DFT results

Compound & Symmetry & System & Theory & Result \\
\hline
MnMgAc₂S₆ & #14 & - & r²SCAN & magnetic moment 0.30 μB per atom \\
ordered Ba₀.₅Sr₀.₅Rh₂Sn & #187 & - & r²SCAN & absorption of a small sphere in water (400 to 700 nm) 19 μm²/μm³; absorption of a small sphere in water (700 to 1350 nm) 5.5 μm²/μm³ \\
SnGa₁₂In₃ & #123 & - & r²SCAN & reflectance (450 nm) 90 %; reflectance (550 nm) 89 %; reflectance (633 nm) 88 %; reflectance (650 nm) 88 % \\
Pd₆B & #15 & - & r²SCAN & mean Bader basin volume (Pd) 15.5 Å³; mean Bader basin volume (B) 5.3 Å³ \\
Li4Pm2TlAl & R-3m & (01-12) surface & r²SCAN & work function 2.49 eV \\
In₂MgLa & #63 & - & r²SCAN & mean Bader charge (La) 1.28 e; mean Bader charge (Mg) 1.36 e; mean Bader charge (In) -1.32 e \\
Ta2W2O11 & R-3m & neutral W vacancy, W-rich & r²SCAN+rVV10 & formation energy 12.60 eV \\
SbOF₃ & #2 & - & r²SCAN+rVV10 & elastic constant (C11) 24.8 GPa; elastic constant (C12) 15.8 GPa; elastic constant (C13) 17.7 GPa; elastic constant (C22) 74.1 GPa; elastic constant (C23) 32.9 GPa; elastic constant (C33) 69.4 GPa \\